First-principles data

r2SCAN predicts that monoclinic KEr(SO4)2 (space group #14) has an RMS atomic displacement (S, a axis, 298 K) of 0.080 angstrom, an rms displacement u_rms of S along [010] at T = 298 K of 0.079 angstrom, a S c-axis RMS displacement at 298 K of 0.081 angstrom, an RMS atomic displacement (O, a axis, 298 K) of 0.115 angstrom, an rms displacement u_rms of O along [010] at T = 298 K of 0.105 angstrom and an O c-axis RMS displacement at 298 K of 0.116 angstrom.
r2SCAN predicts that triclinic strontium gallium sulfide (SrGaS3) (space group #2) has an RMS atomic displacement (Sr, a axis, 298 K) of 0.128 angstrom, an rms displacement u_rms of Sr along [010] at T = 298 K of 0.118 angstrom, a Sr c-axis RMS displacement at 298 K of 0.147 angstrom, an RMS atomic displacement (Ga, a axis, 298 K) of 0.129 angstrom, an rms displacement u_rms of Ga along [010] at T = 298 K of 0.103 angstrom and a Ga c-axis RMS displacement at 298 K of 0.099 angstrom.
r2SCAN predicts that tetragonal lithium barium beryllium oxide (Li2BaBe4O6) (space group #130) has a Li c-axis RMS displacement at 298 K of 0.109 angstrom, a √⟨u_⊥c²⟩ of Li at 298 K of 0.106 angstrom, a Ba c-axis RMS displacement at 298 K of 0.081 angstrom, a √⟨u_⊥c²⟩ of Ba at 298 K of 0.077 angstrom, a Be c-axis RMS displacement at 298 K of 0.068 angstrom and a √⟨u_⊥c²⟩ of Be at 298 K of 0.072 angstrom.
r2SCAN gives GdAl3(BO3)4 (space group R32) a Gd c-axis RMS displacement at 298 K of 0.071 angstrom, a √⟨u_⊥c²⟩ of Gd at 298 K of 0.072 angstrom, an Al c-axis RMS displacement at 298 K of 0.061 angstrom, a √⟨u_⊥c²⟩ of Al at 298 K of 0.058 angstrom, a B c-axis RMS displacement at 298 K of 0.071 angstrom and a √⟨u_⊥c²⟩ of B at 298 K of 0.059 angstrom.
r2SCAN predicts that trigonal KLiSO4 (space group #159) has an O c-axis RMS displacement at 298 K of 0.177 angstrom and a √⟨u_⊥c²⟩ of O at 298 K of 0.158 angstrom.
r2SCAN gives rhombohedral Zn2ScSbO6 (space group #146) a Zn c-axis RMS displacement at 298 K of 0.104 angstrom, a √⟨u_⊥c²⟩ of Zn at 298 K of 0.075 angstrom, a Sc c-axis RMS displacement at 298 K of 0.067 angstrom, a √⟨u_⊥c²⟩ of Sc at 298 K of 0.064 angstrom, a Sb c-axis RMS displacement at 298 K of 0.056 angstrom and a √⟨u_⊥c²⟩ of Sb at 298 K of 0.053 angstrom.
r2SCAN gives orthorhombic indium aluminum nitride (InAl2N3) (space group #36) an RMS atomic displacement (In, a axis, 298 K) of 0.061 angstrom, an rms displacement u_rms of In along [010] at T = 298 K of 0.062 angstrom, an In c-axis RMS displacement at 298 K of 0.067 angstrom, an RMS atomic displacement (Al, a axis, 298 K) of 0.057 angstrom, an rms displacement u_rms of Al along [010] at T = 298 K of 0.057 angstrom and an Al c-axis RMS displacement at 298 K of 0.060 angstrom.
r2SCAN+U predicts that rhombohedral calcium zinc manganese oxide (Ca3ZnMnO6) (space group #167) has an O c-axis RMS displacement at 298 K of 0.080 angstrom and a √⟨u_⊥c²⟩ of O at 298 K of 0.084 angstrom.